According to DFT (r2SCAN), HfSiO4 [I41/amd] has a Wulff shape elongation of 1.42, a flatness of the crystal's equilibrium form of 1, a surface area fraction of the dominant form on the equilibrium crystal shape of 53 %, a Wulff-shape surface energy Σγ_hkl A<sub>hkl</sub>/ΣA_hkl of 1.408 J/m², a formation energy of a 5-nanometer particle of -3.324 eV/atom and a degree of sphericity of the equilibrium crystal habit of 0.90. At the r²SCAN+rVV10 level, Ca3MgSn3 [C2/m] shows a Wulff shape elongation of 1.03, a flatness of the crystal's equilibrium form of 1.404, a surface area fraction of the dominant form on the equilibrium crystal shape of 22 %, a Wulff-shape surface energy Σγ_hkl A<sub>hkl</sub>/ΣA_hkl of 0.74 J/m², a formation energy of a 5-nanometer particle of -0.516 eV/atom and a degree of sphericity of the equilibrium crystal habit of 0.93. At the r²SCAN+rVV10 level, Al1 Hf3 N1 [#63] shows a Wulff shape elongation of 1.01, a flatness of the crystal's equilibrium form of 1.05, a surface area fraction of the dominant form on the equilibrium crystal shape of 31 %, a Wulff-shape surface energy Σγ_hkl A<sub>hkl</sub>/ΣA_hkl of 2.39 J/m², a formation energy of a 5-nanometer particle of -0.774 eV/atom and a degree of sphericity of the equilibrium crystal habit of 0.95. According to DFT (r2SCAN), Ru1 Sc2 [#139] has a Wulff shape elongation of 1, a flatness of the crystal's equilibrium form of 1.91, a surface area fraction of the dominant form on the equilibrium crystal shape of 32 %, a Wulff-shape surface energy Σγ_hkl A<sub>hkl</sub>/ΣA_hkl of 1.387 J/m², a formation energy of a 5-nanometer particle of -0.276 eV/atom and a degree of sphericity of the equilibrium crystal habit of 0.89. At the r²SCAN+rVV10 level, Ge1 Sr2 Zn3 [#25] shows a Wulff shape elongation of 1.04, a flatness of the crystal's equilibrium form of 1.09, a Wulff-shape surface energy Σγ_hkl A<sub>hkl</sub>/ΣA_hkl of 0.876 J/m², a formation energy of a 5-nanometer particle of -0.234 eV/atom and a degree of sphericity of the equilibrium crystal habit of 0.93. According to r²SCAN+rVV10, zinc blende mercury selenide [#216] has a Wulff shape elongation of 1, a flatness of the crystal's equilibrium form of 1, a surface area fraction of the dominant form on the equilibrium crystal shape of 54 %, a Wulff-shape surface energy Σγ_hkl A<sub>hkl</sub>/ΣA_hkl of 0.28 J/m², a formation energy of a 5-nanometer particle of -0.164 eV/atom and a degree of sphericity of the equilibrium crystal habit of 0.94. At the DFT (r2SCAN) level, Cu3 Sn1 [#63] shows a Wulff shape elongation of 1.13, a flatness of the crystal's equilibrium form of 1.03, a surface area fraction of the dominant form on the equilibrium crystal shape of 27 %, a Wulff-shape surface energy Σγ_hkl A<sub>hkl</sub>/ΣA_hkl of 1.011 J/m², a formation energy of a 5-nanometer particle of 0.144 eV/atom and a degree of sphericity of the equilibrium crystal habit of 0.93. At the DFT (r2SCAN) level, Ca1 Cu3 O12 Rh4 [#204] shows a Wulff shape elongation of 1, a flatness of the crystal's equilibrium form of 1, a surface area fraction of the dominant form on the equilibrium crystal shape of 50 %, a Wulff-shape surface energy Σγ_hkl A<sub>hkl</sub>/ΣA_hkl of 1.44 J/m², a formation energy of a 5-nanometer particle of -1.016 eV/atom and a degree of sphericity of the equilibrium crystal habit of 0.94. According to r²SCAN+rVV10, ordered In<sub>0.75</sub>Al<sub>0.25</sub>P [#215] has a Wulff shape elongation of 1, a flatness of the crystal's equilibrium form of 1, a surface area fraction of the dominant form on the equilibrium crystal shape of 97 %, a Wulff-shape surface energy Σγ_hkl A<sub>hkl</sub>/ΣA_hkl of 0.92 J/m², a formation energy of a 5-nanometer particle of -0.256 eV/atom and a degree of sphericity of the equilibrium crystal habit of 0.91. According to r²SCAN+rVV10, Cd1 Cs1 Se3 Y1 [#63] has a Wulff shape elongation of 1.11, a flatness of the crystal's equilibrium form of 1.368, a surface area fraction of the dominant form on the equilibrium crystal shape of 39 %, a Wulff-shape surface energy Σγ_hkl A<sub>hkl</sub>/ΣA_hkl of 0.46 J/m², a formation energy of a 5-nanometer particle of -1.492 eV/atom and a degree of sphericity of the equilibrium crystal habit of 0.88.